We ran HSE06 with spin–orbit coupling on Lu<sub>3</sub>TlC [Pm-3m] and found that its relaxation-time-normalized electrical conductivity of the undoped crystal at 300 K is 11 ×10¹⁸ per Ω m s, its relaxation-time-normalized electrical conductivity of the undoped crystal at 600 K is 13 ×10¹⁸ per Ω m s and its relaxation-time-normalized electrical conductivity of the undoped crystal at 900 K is 18 ×10¹⁸ per Ω m s.
When PdB<sub>2</sub>O<sub>4</sub> [I-42d] is calculated with r2SCAN with spin–orbit coupling (remark: The undoped crystal's own electrons and holes change the coefficient by 10 μV/K or more up to 10¹⁹ per cm³ at 900 K, and the second set's often at heavier doping and lower temperature too. Those values hang on the gap, and on giving electrons and holes the same relaxation time. r2SCAN usually makes a gap too narrow. HSE06 gives these bands a gap of 2.92 eV; The holes are so heavy that they may hop rather than move in bands, which the calculation assumes), the relaxation-time-normalized electrical conductivity of the undoped crystal at 600 K is 7.9e-05 ×10¹⁸ per Ω m s and the relaxation-time-normalized electrical conductivity of the undoped crystal at 900 K is 0.0060 ×10¹⁸ per Ω m s.
When cadmium selenide [P6<sub>3</sub>mc] is calculated with HSE06 with spin–orbit coupling, the relaxation-time-normalized electrical conductivity of the undoped crystal at 900 K is 0.00072 ×10¹⁸ per Ω m s.
We ran HSE06 with spin–orbit coupling on silicon phosphide [R-3m] and found that its ratio of a-axis electrical conductivity to relaxation time at 600 K without doping is 0.00020 ×10¹⁸ per Ω m s, its ratio of a-axis electrical conductivity to relaxation time at 900 K without doping is 0.014 ×10¹⁸ per Ω m s, its undoped electrical conductivity over relaxation time along the c axis at 600 K is 0.00044 ×10¹⁸ per Ω m s and its undoped electrical conductivity over relaxation time along the c axis at 900 K is 0.026 ×10¹⁸ per Ω m s.
When ZrPtGe [Pnma] is calculated with HSE06 with spin–orbit coupling, the undoped electrical conductivity over relaxation time along the c axis at 300 K is 12 ×10¹⁸ per Ω m s, the undoped electrical conductivity over relaxation time along the c axis at 600 K is 17 ×10¹⁸ per Ω m s and the undoped electrical conductivity over relaxation time along the c axis at 900 K is 23 ×10¹⁸ per Ω m s.
When YPS [Pnma] is calculated with r2SCAN with spin–orbit coupling (remark: The undoped crystal's own electrons and holes change the coefficient by 10 μV/K or more up to 10¹⁹ per cm³ at 600 K and up to 10²⁰ at 900 K, and the second set's often at heavier doping and lower temperature too. Those values, of which some even have their sign reversed, hang on the gap, and on giving electrons and holes the same relaxation time. r2SCAN usually makes a gap too narrow. HSE06 gives these bands a gap of 0.89 eV), the ratio of a-axis electrical conductivity to relaxation time at 300 K without doping is 0.00051 ×10¹⁸ per Ω m s, the ratio of a-axis electrical conductivity to relaxation time at 600 K without doping is 0.21 ×10¹⁸ per Ω m s, the ratio of a-axis electrical conductivity to relaxation time at 900 K without doping is 1.9 ×10¹⁸ per Ω m s, the undoped conductivity σ along lattice vector b divided by scattering time τ at 300 K is 0.00016 ×10¹⁸ per Ω m s, the undoped conductivity σ along lattice vector b divided by scattering time τ at 600 K is 0.061 ×10¹⁸ per Ω m s and the undoped conductivity σ along lattice vector b divided by scattering time τ at 900 K is 0.55 ×10¹⁸ per Ω m s.
When AgP3Se6 [C2] is calculated with r2SCAN with spin–orbit coupling (remark: The undoped crystal's own electrons and holes change the coefficient by 10 μV/K or more up to 10¹⁸ per cm³ at 900 K, and the second set's often at heavier doping and lower temperature too. Those values hang on the gap, and on giving electrons and holes the same relaxation time. r2SCAN usually makes a gap too narrow. HSE06 gives these bands a gap of 1.38 eV), the ratio of electrical conductivity to relaxation time along the highest-conductivity axis at 600 K without doping is 0.00032 ×10¹⁸ per Ω m s, the ratio of electrical conductivity to relaxation time along the highest-conductivity axis at 900 K without doping is 0.016 ×10¹⁸ per Ω m s, the undoped σ/τ along the second-best conducting axis at 600 K is 0.00026 ×10¹⁸ per Ω m s, the undoped σ/τ along the second-best conducting axis at 900 K is 0.014 ×10¹⁸ per Ω m s, the smallest principal value of intrinsic σ/τ at 600 K is 0.00016 ×10¹⁸ per Ω m s and the smallest principal value of intrinsic σ/τ at 900 K is 0.0080 ×10¹⁸ per Ω m s.
We ran r2SCAN with spin–orbit coupling on CuAu-type InGaAs<sub>2</sub> (remark: The undoped crystal's own electrons and holes change the coefficient by 10 μV/K or more up to 10¹⁸ per cm³ at 600 K and up to 10¹⁹ at 900 K, and the second set's often at heavier doping and lower temperature too. Those values, of which some even have their sign reversed, hang on the gap, and on giving electrons and holes the same relaxation time. r2SCAN usually makes a gap too narrow. HSE06 gives these bands a gap of 0.59 eV) and found that its ratio of a-axis electrical conductivity to relaxation time at 300 K without doping is 0.0038 ×10¹⁸ per Ω m s, its ratio of a-axis electrical conductivity to relaxation time at 600 K without doping is 0.16 ×10¹⁸ per Ω m s, its ratio of a-axis electrical conductivity to relaxation time at 900 K without doping is 0.67 ×10¹⁸ per Ω m s, its undoped electrical conductivity over relaxation time along the c axis at 300 K is 0.0028 ×10¹⁸ per Ω m s, its undoped electrical conductivity over relaxation time along the c axis at 600 K is 0.12 ×10¹⁸ per Ω m s and its undoped electrical conductivity over relaxation time along the c axis at 900 K is 0.53 ×10¹⁸ per Ω m s.
When BTe [R-3m] is calculated with HSE06 with spin–orbit coupling, the ratio of a-axis electrical conductivity to relaxation time at 900 K without doping is 0.00012 ×10¹⁸ per Ω m s and the undoped electrical conductivity over relaxation time along the c axis at 900 K is 4.1e-05 ×10¹⁸ per Ω m s.
When AlSiP3 [Pnma] is calculated with HSE06 with spin–orbit coupling, the relaxation-time-normalized electrical conductivity of the undoped crystal at 600 K is 0.0014 ×10¹⁸ per Ω m s and the relaxation-time-normalized electrical conductivity of the undoped crystal at 900 K is 0.042 ×10¹⁸ per Ω m s.
We ran HSE06 with spin–orbit coupling on Cu2CdSnTe3S [Cm] and found that its relaxation-time-normalized electrical conductivity of the undoped crystal at 300 K is 6.3e-06 ×10¹⁸ per Ω m s, its relaxation-time-normalized electrical conductivity of the undoped crystal at 600 K is 0.0082 ×10¹⁸ per Ω m s and its relaxation-time-normalized electrical conductivity of the undoped crystal at 900 K is 0.12 ×10¹⁸ per Ω m s.
We ran HSE06 with spin–orbit coupling on Ge<sub>3</sub>As<sub>2</sub>Te<sub>6</sub> [R3m] and found that its ratio of a-axis electrical conductivity to relaxation time at 300 K without doping is 24 ×10¹⁸ per Ω m s, its ratio of a-axis electrical conductivity to relaxation time at 600 K without doping is 30 ×10¹⁸ per Ω m s and its ratio of a-axis electrical conductivity to relaxation time at 900 K without doping is 36 ×10¹⁸ per Ω m s.
We ran r2SCAN with spin–orbit coupling on Ga<sub>2</sub>Se<sub>5</sub> [I4/m] and found that its relaxation-time-normalized electrical conductivity of the undoped crystal at 900 K is 0.00023 ×10¹⁸ per Ω m s.
We ran r2SCAN with spin–orbit coupling on PbTi<sub>2</sub>O<sub>6</sub> [C2/m] (remark: The undoped crystal's own electrons and holes change the coefficient by 10 μV/K or more up to 10¹⁸ per cm³ at 900 K, and the second set's often at heavier doping and lower temperature too. Those values hang on the gap, and on giving electrons and holes the same relaxation time. r2SCAN usually makes a gap too narrow. HSE06 gives these bands a gap of 2.24 eV) and found that its relaxation-time-normalized electrical conductivity of the undoped crystal at 900 K is 0.0023 ×10¹⁸ per Ω m s.
We ran r2SCAN with spin–orbit coupling on Ta<sub>2</sub>PdSe<sub>2</sub>S<sub>4</sub> [C2/m] (remark: The undoped crystal's own electrons and holes change the coefficient by 10 μV/K or more up to 10²⁰ per cm³ at 300 K, up to 10²⁰ at 600 K and up to 10²¹ at 900 K, and the second set's often at heavier doping and lower temperature too. Those values, of which some even have their sign reversed, hang on the overlap, and on giving electrons and holes the same relaxation time. r2SCAN can close a real gap. HSE06 gives these bands no gap) and found that its relaxation-time-normalized electrical conductivity of the undoped crystal at 300 K is 70 ×10¹⁸ per Ω m s, its relaxation-time-normalized electrical conductivity of the undoped crystal at 600 K is 70 ×10¹⁸ per Ω m s and its relaxation-time-normalized electrical conductivity of the undoped crystal at 900 K is 70 ×10¹⁸ per Ω m s.
We ran r2SCAN with spin–orbit coupling on AgCdInSe<sub>3</sub> [Cm] (remark: The undoped crystal's own electrons and holes change the coefficient by 10 μV/K or more up to 10¹⁸ per cm³ at 300 K, up to 10¹⁹ at 600 K and up to 10²⁰ at 900 K, and the second set's often at heavier doping and lower temperature too. Those values, of which some even have their sign reversed, hang on the gap, and on giving electrons and holes the same relaxation time. r2SCAN usually makes a gap too narrow. HSE06 gives these bands a gap of 0.71 eV) and found that its relaxation-time-normalized electrical conductivity of the undoped crystal at 300 K is 0.041 ×10¹⁸ per Ω m s, its relaxation-time-normalized electrical conductivity of the undoped crystal at 600 K is 0.59 ×10¹⁸ per Ω m s and its relaxation-time-normalized electrical conductivity of the undoped crystal at 900 K is 1.6 ×10¹⁸ per Ω m s.
When GaAlSb<sub>2</sub> [R3m] is calculated with HSE06 with spin–orbit coupling, the ratio of a-axis electrical conductivity to relaxation time at 600 K without doping is 0.0012 ×10¹⁸ per Ω m s, the ratio of a-axis electrical conductivity to relaxation time at 900 K without doping is 0.032 ×10¹⁸ per Ω m s, the undoped electrical conductivity over relaxation time along the c axis at 600 K is 0.00069 ×10¹⁸ per Ω m s and the undoped electrical conductivity over relaxation time along the c axis at 900 K is 0.020 ×10¹⁸ per Ω m s.
When InSiTe3 [P-31m] is calculated with HSE06 with spin–orbit coupling, the relaxation-time-normalized electrical conductivity of the undoped crystal at 600 K is 0.0023 ×10¹⁸ per Ω m s and the relaxation-time-normalized electrical conductivity of the undoped crystal at 900 K is 0.064 ×10¹⁸ per Ω m s.
When Ba3V2S8 [R-3m] is calculated with r2SCAN with spin–orbit coupling, the relaxation-time-normalized electrical conductivity of the undoped crystal at 900 K is 0.0017 ×10¹⁸ per Ω m s.
When MgNb<sub>4</sub>O<sub>10</sub> [P1] is calculated with r2SCAN with spin–orbit coupling (remark: The undoped crystal's own electrons and holes change the coefficient by 10 μV/K or more up to 10¹⁹ per cm³ at 600 K and up to 10²⁰ at 900 K, and the second set's often at heavier doping and lower temperature too. Those values, of which some even have their sign reversed, hang on the gap, and on giving electrons and holes the same relaxation time. r2SCAN usually makes a gap too narrow. HSE06 gives these bands a gap of 1.26 eV), the smallest principal value of intrinsic σ/τ at 300 K is 3.6e-05 ×10¹⁸ per Ω m s, the smallest principal value of intrinsic σ/τ at 600 K is 0.014 ×10¹⁸ per Ω m s and the smallest principal value of intrinsic σ/τ at 900 K is 0.11 ×10¹⁸ per Ω m s.
We ran HSE06 with spin–orbit coupling on CaBi<sub>2</sub>Te<sub>4</sub> [R-3m] and found that its ratio of a-axis electrical conductivity to relaxation time at 300 K without doping is 0.054 ×10¹⁸ per Ω m s, its ratio of a-axis electrical conductivity to relaxation time at 600 K without doping is 0.66 ×10¹⁸ per Ω m s, its ratio of a-axis electrical conductivity to relaxation time at 900 K without doping is 1.8 ×10¹⁸ per Ω m s, its undoped electrical conductivity over relaxation time along the c axis at 300 K is 0.0048 ×10¹⁸ per Ω m s, its undoped electrical conductivity over relaxation time along the c axis at 600 K is 0.061 ×10¹⁸ per Ω m s and its undoped electrical conductivity over relaxation time along the c axis at 900 K is 0.17 ×10¹⁸ per Ω m s.
We ran HSE06 with spin–orbit coupling on ZnIn<sub>3</sub>AsTe<sub>4</sub> [P1] and found that its relaxation-time-normalized electrical conductivity of the undoped crystal at 600 K is 2.5e-05 ×10¹⁸ per Ω m s and its relaxation-time-normalized electrical conductivity of the undoped crystal at 900 K is 0.0023 ×10¹⁸ per Ω m s.
When Ba<sub>2</sub>Ca<sub>3</sub>Bi<sub>4</sub> [P2<sub>1</sub>/c] is calculated with r2SCAN with spin–orbit coupling (remark: The undoped crystal's own electrons and holes change the coefficient by 10 μV/K or more up to 10¹⁸ per cm³ at 300 K, up to 10¹⁹ at 600 K and up to 10²⁰ at 900 K, and the second set's often at heavier doping and lower temperature too. Those values hang on the gap, and on giving electrons and holes the same relaxation time. r2SCAN usually makes a gap too narrow. HSE06 gives these bands a gap of 0.31 eV), the relaxation-time-normalized electrical conductivity of the undoped crystal at 300 K is 0.027 ×10¹⁸ per Ω m s, the relaxation-time-normalized electrical conductivity of the undoped crystal at 600 K is 0.77 ×10¹⁸ per Ω m s and the relaxation-time-normalized electrical conductivity of the undoped crystal at 900 K is 2.5 ×10¹⁸ per Ω m s.
We ran HSE06 with spin–orbit coupling on YCuHfS<sub>4</sub> [Imma] and found that its ratio of a-axis electrical conductivity to relaxation time at 600 K without doping is 0.00030 ×10¹⁸ per Ω m s, its ratio of a-axis electrical conductivity to relaxation time at 900 K without doping is 0.013 ×10¹⁸ per Ω m s, its undoped conductivity σ along lattice vector b divided by scattering time τ at 600 K is 0.00018 ×10¹⁸ per Ω m s, its undoped conductivity σ along lattice vector b divided by scattering time τ at 900 K is 0.0090 ×10¹⁸ per Ω m s, its undoped electrical conductivity over relaxation time along the c axis at 600 K is 0.00018 ×10¹⁸ per Ω m s and its undoped electrical conductivity over relaxation time along the c axis at 900 K is 0.0085 ×10¹⁸ per Ω m s.
We ran HSE06 with spin–orbit coupling on thallium gallium diselenide [I4/mcm] and found that its ratio of a-axis electrical conductivity to relaxation time at 600 K without doping is 0.0040 ×10¹⁸ per Ω m s, its ratio of a-axis electrical conductivity to relaxation time at 900 K without doping is 0.070 ×10¹⁸ per Ω m s, its undoped electrical conductivity over relaxation time along the c axis at 600 K is 0.0040 ×10¹⁸ per Ω m s and its undoped electrical conductivity over relaxation time along the c axis at 900 K is 0.079 ×10¹⁸ per Ω m s.
When SrZrN<sub>2</sub> [R-3m] is calculated with r2SCAN with spin–orbit coupling (remark: The undoped crystal's own electrons and holes change the coefficient by 10 μV/K or more up to 10¹⁸ per cm³ at 600 K and up to 10¹⁹ at 900 K, and the second set's often at heavier doping and lower temperature too. Those values, of which some even have their sign reversed, hang on the gap, and on giving electrons and holes the same relaxation time. r2SCAN usually makes a gap too narrow. HSE06 gives these bands a gap of 1.15 eV), the ratio of a-axis electrical conductivity to relaxation time at 300 K without doping is 1.7e-05 ×10¹⁸ per Ω m s, the ratio of a-axis electrical conductivity to relaxation time at 600 K without doping is 0.020 ×10¹⁸ per Ω m s, the ratio of a-axis electrical conductivity to relaxation time at 900 K without doping is 0.28 ×10¹⁸ per Ω m s, the undoped electrical conductivity over relaxation time along the c axis at 300 K is 1.4e-05 ×10¹⁸ per Ω m s, the undoped electrical conductivity over relaxation time along the c axis at 600 K is 0.017 ×10¹⁸ per Ω m s and the undoped electrical conductivity over relaxation time along the c axis at 900 K is 0.25 ×10¹⁸ per Ω m s.
We ran HSE06 with spin–orbit coupling on CuInSiTe<sub>4</sub> [I-4] and found that its ratio of a-axis electrical conductivity to relaxation time at 900 K without doping is 0.00068 ×10¹⁸ per Ω m s and its undoped electrical conductivity over relaxation time along the c axis at 900 K is 0.00047 ×10¹⁸ per Ω m s.
When ScPSe2S2 [P-1] is calculated with r2SCAN with spin–orbit coupling, the relaxation-time-normalized electrical conductivity of the undoped crystal at 900 K is 0.00048 ×10¹⁸ per Ω m s.
We ran HSE06 with spin–orbit coupling on AgAuAl2O4 [P-6m2] and found that its relaxation-time-normalized electrical conductivity of the undoped crystal at 900 K is 0.0029 ×10¹⁸ per Ω m s.
We ran r2SCAN with spin–orbit coupling on ε-tantalum nitride [P-62m] (remark: The undoped crystal's own electrons and holes change the coefficient by 10 μV/K or more up to 10²⁰ per cm³ at 300 K, up to 10²¹ at 600 K and up to 10²¹ at 900 K, and the second set's often at heavier doping and lower temperature too. Those values, of which some even have their sign reversed, hang on the overlap, and on giving electrons and holes the same relaxation time. r2SCAN can close a real gap. HSE06 gives these bands no gap) and found that its ratio of a-axis electrical conductivity to relaxation time at 300 K without doping is 210 ×10¹⁸ per Ω m s, its ratio of a-axis electrical conductivity to relaxation time at 600 K without doping is 210 ×10¹⁸ per Ω m s, its ratio of a-axis electrical conductivity to relaxation time at 900 K without doping is 210 ×10¹⁸ per Ω m s, its undoped electrical conductivity over relaxation time along the c axis at 300 K is 210 ×10¹⁸ per Ω m s, its undoped electrical conductivity over relaxation time along the c axis at 600 K is 210 ×10¹⁸ per Ω m s and its undoped electrical conductivity over relaxation time along the c axis at 900 K is 210 ×10¹⁸ per Ω m s.
When BiAsTeSe<sub>2</sub> [R3m] is calculated with r2SCAN with spin–orbit coupling (remark: The undoped crystal's own electrons and holes change the coefficient by 10 μV/K or more up to 10¹⁸ per cm³ at 300 K, up to 10¹⁹ at 600 K and up to 10²⁰ at 900 K, and the second set's often at heavier doping and lower temperature too. Those values, of which some even have their sign reversed, hang on the gap, and on giving electrons and holes the same relaxation time. r2SCAN usually makes a gap too narrow. HSE06 gives these bands a gap of 0.24 eV), the ratio of a-axis electrical conductivity to relaxation time at 300 K without doping is 0.079 ×10¹⁸ per Ω m s, the ratio of a-axis electrical conductivity to relaxation time at 600 K without doping is 0.89 ×10¹⁸ per Ω m s, the ratio of a-axis electrical conductivity to relaxation time at 900 K without doping is 2.9 ×10¹⁸ per Ω m s, the undoped electrical conductivity over relaxation time along the c axis at 300 K is 0.032 ×10¹⁸ per Ω m s, the undoped electrical conductivity over relaxation time along the c axis at 600 K is 0.29 ×10¹⁸ per Ω m s and the undoped electrical conductivity over relaxation time along the c axis at 900 K is 0.94 ×10¹⁸ per Ω m s.
When AgBiP<sub>2</sub>S<sub>6</sub> [P-1] is calculated with HSE06 with spin–orbit coupling, the ratio of electrical conductivity to relaxation time along the highest-conductivity axis at 900 K without doping is 0.00058 ×10¹⁸ per Ω m s, the undoped σ/τ along the second-best conducting axis at 900 K is 0.00031 ×10¹⁸ per Ω m s and the smallest principal value of intrinsic σ/τ at 900 K is 0.00027 ×10¹⁸ per Ω m s.